First-principles data

crystal	space group	method	result
InAsTe	Pnma	r²SCAN+rVV10	unit cell volume (12 atoms) 362.5 Å³
anti-ThCr2Si2-type Gd2BiO2	-	BEEF-vdW	unit cell volume (10 atoms) 216.4 Å³
ZrNbN2	P4/mmm	r²SCAN	unit cell volume 45.53 Å³; number of atoms in the cell 4; volume per atom 11.38 Å³
tetragonal Sr2MgAg2	P4/mbm	r²SCAN	unit cell volume 297.6 Å³; number of formula units Z 2
orthorhombic LiAgNi2F6	Cmcm	PBE+U	unit cell volume (40 atoms) 464.4 Å³
trigonal CdHg3Zn2Te6	P3m1	r²SCAN	unit cell volume 396.9 Å³; number of formula units Z 1; volume per atom 33.08 Å³
Mg2Hg2ZnTe5	R3m	HSE06	unit cell volume (hexagonal axes) 1003 Å³; number of formula units Z 3; volume per atom 33.43 Å³
monoclinic HfO2	P21/c	r²SCAN+D4	unit cell volume (Z = 4) 137.6 Å³; volume per atom 11.47 Å³
monoclinic Mn3Pt5	P2/m	PET-OMat-S (machine-learned potential)	unit cell volume 120.9 Å³; number of formula units Z 1
InGaTe2	P3m1	rVV10	unit cell volume 274.1 Å³; number of formula units Z 2
Y4RuNi	I422	PBEsol	unit cell volume 277.4 Å³; number of formula units Z 2
hexagonal Y4InGaN2	P-6m2	r²SCAN	unit cell volume 164.1 Å³; number of formula units Z 1; volume per atom 20.51 Å³
orthorhombic VIr5	Cmmm	mBEEF	unit cell volume 161.2 Å³; number of formula units Z 2
pyrite-type palladium diselenide	-	PET-MAD-S 1.6 (machine-learned potential)	unit cell volume (Z = 4) 245.8 Å³
monoclinic BaNi2HfO6	Cm	r²SCAN+U	unit cell volume 1962 Å³; number of formula units Z 16; volume per atom 12.26 Å³
indium vanadate-III	-	PET-OMAD-S+D3(BJ) (machine-learned potential)	unit cell volume 319.2 Å³; number of atoms in the cell 24
rock salt sodium chloride	Fm-3m	PBE	unit cell volume (Z = 4) 185.4 Å³
trigonal Al9Tl3N2	P-3m1	HSEsol	unit cell volume (14 atoms) 250.8 Å³; volume per atom 17.92 Å³
triclinic Cs8FeAu8I16Br7	P1	r²SCAN+rVV10	unit cell volume 1534 Å³; number of formula units Z 1
olivine-type beryllium aluminate	-	rev-vdW-DF2	unit cell volume (28 atoms) 231.8 Å³; volume per atom 8.280 Å³
rhombohedral FrBaF3	R3c	optB86b-vdW	unit cell volume (hexagonal axes, 30 atoms) 748.8 Å³; volume per atom 24.96 Å³
ScSn3	Cmcm	r²SCAN	unit cell volume (16 atoms) 395.7 Å³
orthorhombic CuGaAl	Pmmm	PBEsol	unit cell volume (Z = 1) 48.12 Å³
Ti2ZnAl	I4/mmm	HSE06	unit cell volume (8 atoms) 125.6 Å³
L12 PtNi3	Pm-3m	SevenNet-0 (machine-learned potential)	unit cell volume (4 atoms) 48.55 Å³
orthorhombic MgZn2O3	Imm2	LDA	unit cell volume (12 atoms) 137.3 Å³
tetragonal BTO	-	PBE	unit cell volume 67.52 Å³; number of formula units Z 1
trigonal SrAg2Te2	P-3m1	r²SCAN-L	unit cell volume (5 atoms) 148.3 Å³
orthorhombic NaNCO	Cmcm	r²SCAN+D3(BJ)	unit cell volume (16 atoms) 221.5 Å³
Zr4C3	P4122	r²SCAN	unit cell volume 421.4 Å³; number of atoms in the cell 28; volume per atom 15.05 Å³
K3Ta2NbO9	P-3m1	optB88-vdW	unit cell volume 194.2 Å³; number of atoms in the cell 15
trigonal TiMoSeS	P3m1	LDA	unit cell volume 59.56 Å³; number of atoms in the cell 4